Computed values

[r2SCAN] Si (110) contacted by V2H: interface energy = 0.64 J/m2
[r2SCAN] RuLa3Sr [Cmmm], 99Ru Mössbauer parameters: Ru Mössbauer isomer shift with respect to ruthenium metal = 0.31 mm/s, Ru quadrupole coupling constant = 0.09 mm/s, zz component of the Ru electric-field-gradient tensor in its principal axis system = 1.16 ×10²¹ V/m², η of the EFG at Ru = 0.17
[r2SCAN] CaY4Ba [P4/mmm]: frequency of the lowest Γ-point optical mode (negative values denote imaginary frequencies) = 27.93 cm^-1
[r2SCAN+rVV10] BiMg3Sb5 [I2_12_12_1], temperature: 300: lattice thermal conductivity along the c axis at 300 K (BTE, r2SCAN) = 2.13 W/m·K
[HSE06 with spin–orbit coupling] Ba2Zn2P2O [C2/m]: thermoelectric power of the undoped crystal at 900 K = -420 uV/K
[r2SCAN+rVV10] CrInTe4 [C2/m] (remark: metallic, and in good metals electrons carry most of the heat): bulk-to-shear modulus ratio = 3.51, longitudinal elastic wave velocity (v_l) = 3.13 km s⁻¹, transverse sound velocity = 1.42 km s⁻¹, Debye velocity = 1.60 km s⁻¹, Debye temp. = 157 K, amorphous limit of the lattice thermal conductivity = 0.36 W/m·K
[HSE06] CuCd6 [R-3]: calculated band-gap energy = 0.00 eV
[r2SCAN] CaYMg2 [P4/mmm]: (ρλ)_max (worst transport axis) = 27.6 ×10⁻¹⁶ Ω m²
[SCAN+rVV10] CuPtMo [P-6m2]: average DOS within approximately ±0.2 eV of the Fermi level = 0.391 states/eV per atom, ⟨v_F⟩ = 5.530 10⁵ m/s
[r2SCAN] EuRa2TeO6 [Fm-3m]: formation energy = -2.50 eV/atom
[r2SCAN] BiSn4Au3Ba2 [P-4m2]: perceptual lightness L* = 80, CIELAB a* (+ red, − green) = 1, b* = 1, CIE 1976 a,b chroma = 1
[r2SCAN] Zr4N2O5 [I4cm], +2% biaxial strain in the (110) plane, other dimensions held (remark: without LO-TO splitting): top zone-centre optical mode = 723 cm^-1